## SrAlSn3 (I4mm)
rev-vdW-DF2 results
remark: doubtful: this method may have relaxed the cell to another structure than the given one
unit cell volume: 297.7 Å³
number of atoms in the cell: 10
volume per atom: 29.77 Å³

## Mg2TiCuZn2CdSi2 (Amm2)
r2SCAN results
unit cell volume: 292.8 Å³
number of formula units Z: 2

## GaMoO4F (P4/nmm)
PBEsol results
volume of the conventional unit cell (Z = 2): 183.5 Å³

## SrPbAsBr (Pmm2)
PBEsol+D3(BJ) results
volume of the conventional unit cell: 161.0 Å³
number of atoms in the cell: 4

## Ti2V4O9 (C2/c)
r2SCAN+U+rVV10 results
conventional cell volume (Z = 4): 617.4 Å³

## Si2GeSn (P3m1)
r2SCAN results
cell volume: 96.98 Å³
number of formula units Z: 1

## CdZnS2 (R3m)
PBEsol results
unit cell volume (hexagonal axes): 263.1 Å³
number of atoms in the cell: 12

## Rb2Sn3Te5 (C2/m)
PBEsol results
unit cell volume (Z = 2): 755.1 Å³

## MgCdPb2O4 (P4mm)
r2SCAN+rVV10 results
cell volume (8 atoms): 127.5 Å³
volume per atom: 15.94 Å³

## Ba2Au3Sn (Pmm2)
r2SCAN+rVV10 results
unit cell volume (6 atoms): 172.0 Å³
volume per atom: 28.67 Å³

## LaDyO2Cl2 (Pmma)
r2SCAN+rVV10 results
cell volume V: 215.5 Å³
number of atoms in the cell: 12

## P3-type NaVS2
PBEsol results
remark: not the ground state
unit cell volume (hexagonal axes, 12 atoms): 211.6 Å³
volume per atom: 17.63 Å³

## Li2BaSiTe4 (I-42m)
r2SCAN+rVV10 results
cell volume V (16 atoms): 499.2 Å³

## LaZrSi (P4/nmm)
PBEsol results
unit-cell volume (Z = 2): 143.7 Å³
volume per atom: 23.95 Å³

## LaRh3SnS2 (R-3m)
PBE results
conventional cell volume (hexagonal axes, 21 atoms): 423.4 Å³

## Sc3AlC4 (Immm)
r2SCAN results
cell volume V: 185.0 Å³
number of formula units Z: 2